When barium indium oxide [P4/mmm] is calculated with r²SCAN + spin-orbit coupling (remark: The undoped crystal's own electrons and holes change the coefficient by 10 μV/K or more up to 10¹⁸ per cm³ at 600 K and up to 10¹⁹ at 900 K, and the second set's often at heavier doping and lower temperature too. Those values, of which some even have their sign reversed, hang on the gap, and on giving electrons and holes the same relaxation time. r2SCAN usually makes a gap too narrow. HSE06 gives these bands a gap of 1.45 eV), the a-axis electrical conductivity per relaxation time σ/τ of the undoped material at 600 K is 0.0073 ×10¹⁸ per Ω m s, the a-axis electrical conductivity per relaxation time σ/τ of the undoped material at 900 K is 0.13 ×10¹⁸ per Ω m s, the ratio of c-axis electrical conductivity to relaxation time at 600 K without doping is 0.0034 ×10¹⁸ per Ω m s and the ratio of c-axis electrical conductivity to relaxation time at 900 K without doping is 0.063 ×10¹⁸ per Ω m s.
When HfZr2Pd4As4 [Pm] is calculated with r²SCAN + spin-orbit coupling (remark: The undoped crystal's own electrons and holes change the coefficient by 10 μV/K or more up to 10²⁰ per cm³ at 300 K, up to 10²¹ at 600 K and up to 10²¹ at 900 K, and the second set's often at heavier doping and lower temperature too. Those values, of which some even have their sign reversed, hang on the overlap, and on giving electrons and holes the same relaxation time. r2SCAN can close a real gap. HSE06 gives these bands no gap), the lowest principal conductivity over scattering time at 300 K without doping is 11 ×10¹⁸ per Ω m s, the lowest principal conductivity over scattering time at 600 K without doping is 12 ×10¹⁸ per Ω m s and the lowest principal conductivity over scattering time at 900 K without doping is 14 ×10¹⁸ per Ω m s.
We ran r²SCAN + spin-orbit coupling on YZnInSe3 [Cmcm] and found that its undoped conductivity σ divided by scattering time τ at 900 K is 0.00016 ×10¹⁸ per Ω m s.
When Hg2ZnTe3 [Cc] is calculated with r²SCAN + spin-orbit coupling (remark: The undoped crystal's own electrons and holes change the coefficient by 10 μV/K or more up to 10¹⁹ per cm³ at 300 K, up to 10¹⁹ at 600 K and up to 10²⁰ at 900 K, and the second set's often at heavier doping and lower temperature too. Those values, of which some even have their sign reversed, hang on the gap, and on giving electrons and holes the same relaxation time. r2SCAN usually makes a gap too narrow. HSE06 gives these bands a gap of 0.38 eV), the intrinsic electrical conductivity in the most conductive direction divided by the relaxation time at 300 K is 0.35 ×10¹⁸ per Ω m s, the intrinsic electrical conductivity in the most conductive direction divided by the relaxation time at 600 K is 0.94 ×10¹⁸ per Ω m s, the intrinsic electrical conductivity in the most conductive direction divided by the relaxation time at 900 K is 1.8 ×10¹⁸ per Ω m s, the intrinsic conductivity per relaxation time σ/τ at 300 K along the second most conductive axis is 0.33 ×10¹⁸ per Ω m s, the intrinsic conductivity per relaxation time σ/τ at 600 K along the second most conductive axis is 0.89 ×10¹⁸ per Ω m s and the intrinsic conductivity per relaxation time σ/τ at 900 K along the second most conductive axis is 1.7 ×10¹⁸ per Ω m s.